Calculated properties

According to HSE, Rb3ClBr2 [No. 164] has a cell volume V of 243.1 Å³, a number of formula units Z of 1 and a volume per atom of 40.51 Å³.